First-principles data

PBEsol gives Pb2Hg2Se3Te (P3m1, no. 156) a unit cell volume (8 atoms) of 274.5 Å³ and a volume per atom of 34.32 Å³.

PET-OMAD-S (machine-learned potential) gives CdPbSe2 (P-4m2, no. 115) a unit cell volume (4 atoms) of 132.7 Å³.

HSE06+D3 gives AgBe2GaTe4 (I-4) a unit cell volume (16 atoms) of 397.4 Å³.

r2SCAN predicts that cubic NaTaO3 (Pm-3m, no. 221) has a unit cell volume of 61.40 Å³, a number of atoms in the cell of 5 and a volume per atom of 12.28 Å³.

r2SCAN predicts that PbSrTi2O6 (P4mm) has a unit cell volume (Z = 1) of 121.9 Å³.

r²SCAN+D3(BJ) gives Bi2SO6 (C2/c, no. 15) a unit cell volume (36 atoms) of 466.0 Å³ and a volume per atom of 12.95 Å³.

SOGGA gives PuPt2 (Fd-3m) a unit cell volume (24 atoms) of 430.9 Å³.

HSE06+D3(BJ) predicts that BiPTe2S (P2/m, no. 10) has a unit cell volume of 260.9 Å³, a number of atoms in the cell of 10 and a volume per atom of 26.09 Å³.

r²SCAN+U+rVV10 predicts that cotunnite-type MnF2 has a unit cell volume (Z = 4) of 127.4 Å³.

PBE gives CuScO2 (P4/mmm, no. 123) a unit cell volume (4 atoms) of 42.69 Å³ and a volume per atom of 10.67 Å³.

PBE predicts that Li4GeSiSe6 (Cm, no. 8) has a unit cell volume of 577.0 Å³ and a number of formula units Z of 2.

BLYP gives PbAl7 (P4/mmm) a unit cell volume of 170.7 Å³ and a number of formula units Z of 1.

r2SCAN predicts that Ca2PtTiO6 (P21/c, no. 14) has a unit cell volume (20 atoms) of 227.0 Å³ and a volume per atom of 11.35 Å³.

r2SCAN predicts that Sc3RhGaAl2Sn2 (Amm2, no. 38) has a unit cell volume (18 atoms) of 349.5 Å³ and a volume per atom of 19.41 Å³.

PBEsol predicts that SnMgSeTe (R3m, no. 160) has a unit cell volume (hexagonal axes, Z = 3) of 313.5 Å³.

r²SCAN+rVV10 predicts that LaMgSi (I4/mmm, no. 139) has a unit cell volume (Z = 4) of 296.0 Å³.

PET-MAD-S 1.6 (machine-learned potential) gives KAuCdS2 (P2/c, no. 13) a unit cell volume (10 atoms) of 261.7 Å³.

PET-OMat-S (machine-learned potential) gives MgCd3Nb4Bi4 (Amm2, no. 38) a unit cell volume of 570.6 Å³, a number of atoms in the cell of 24 and a volume per atom of 23.77 Å³.

LDA gives Re4Si7 (Cm, no. 8) a unit cell volume (44 atoms) of 588.7 Å³ and a volume per atom of 13.38 Å³.

PET-OMAD-S (machine-learned potential) predicts that HfZrC2 (R-3m) has a unit cell volume (hexagonal axes) of 149.8 Å³ and a number of atoms in the cell of 12.

r2SCAN predicts that YSc2Mg2 (Cmcm, no. 63) has a unit cell volume (Z = 4) of 507.8 Å³ and a volume per atom of 25.39 Å³.

PBEsol predicts that Pt2Cd3Ga (Pn-3m, no. 224) has a unit cell volume (12 atoms) of 244.3 Å³.

r2SCAN predicts that Mg2Ti3WN6 (R3m, no. 160) has a unit cell volume (hexagonal axes, 36 atoms) of 348.1 Å³ and a volume per atom of 9.670 Å³.

SCAN+rVV10 predicts that AgGaSeSO8 (Cm, no. 8) has a unit cell volume of 297.1 Å³ and a number of atoms in the cell of 24.